Calculated properties

| crystal | symmetry | case | theory | remark | result |
|---|---|---|---|---|---|
| BexV1−xSe (x = 0.967) | F-43m | disordered solid solution | r2SCAN meta-GGA | - | mixing energy 15.7 meV/atom; interaction parameter 0.972 eV per shared site; net spin moment 0.05 μB/atom; density 4.25 g/cm³; volume above Vegard's law 0.3 % |
| Cr2Ga0.25Al0.75C | P63/mmc | random alloy | r2SCAN meta-GGA | - | mixing energy 2.9 meV/atom; interaction parameter 0.061 eV per shared site; net spin moment 0.00 μB/atom; density 5.66 g/cm³; volume above Vegard's law -1.2 % |
| NixPt1−xSi (x = 0.75) | Pnma | disordered solid solution | r2SCAN meta-GGA | - | mixing energy 9.4 meV/atom; interaction parameter 0.100 eV per shared site; density 7.87 g/cm³; volume above Vegard's law 0.8 % |
| GdTixAl1−xO3 (x = 0.25) | Pnma | disordered solid solution | r2SCAN+U | - | mixing energy 16.0 meV/atom; interaction parameter 0.427 eV per shared site; net spin moment 1.35 μB/atom; density 7.31 g/cm³; volume above Vegard's law 0.5 % |
| BaSrZnWO6 | Fm-3m | disordered solid solution | r2SCAN meta-GGA | The cell didn't keep the structure that is given, since the atoms of one kind of site moved 0.11 Å together, so its values are those of a distorted form | mixing energy 2.3 meV/atom; interaction parameter 0.047 eV per shared site; density 7.30 g/cm³; volume above Vegard's law 0.0 % |
| Ba2Sn0.111Zr0.889O4 | I4/mmm | disordered solid solution | r2SCAN meta-GGA | - | mixing energy -1.6 meV/atom; interaction parameter -0.117 eV per shared site; density 6.08 g/cm³; volume above Vegard's law 0.0 % |
| TaxNb1−xON (x = 0.75) | P2_1/c | disordered solid solution | r2SCAN meta-GGA | - | mixing energy 0.1 meV/atom; interaction parameter 0.001 eV per shared site; density 9.79 g/cm³; volume above Vegard's law 0.0 % |
| Mg(TixCr1−x)2O4 (x = 0.25) | C2/m | disordered solid solution | r2SCAN+U | - | mixing energy 6.4 meV/atom; interaction parameter 0.119 eV per shared site; density 4.26 g/cm³; volume above Vegard's law 0.0 % |
| MoxSn1−xO2 (x = 0.5) | P4_2/mnm | disordered solid solution | r2SCAN+U | - | mixing energy 15.5 meV/atom; interaction parameter 0.186 eV per shared site; net spin moment 0.33 μB/atom; density 6.50 g/cm³; volume above Vegard's law 0.3 % |
| CaFe0.5Mg0.5Si2O6 | C2/c | random alloy | r2SCAN+U | - | mixing energy 0.7 meV/atom; interaction parameter 0.028 eV per shared site; density 3.46 g/cm³; volume above Vegard's law 0.0 % |
| Cu2Zn0.333Mg0.667SiSe4 | Pmn21 | random alloy | r2SCAN meta-GGA | - | mixing energy 1.2 meV/atom; interaction parameter 0.042 eV per shared site; density 4.87 g/cm³; volume above Vegard's law 0.0 % |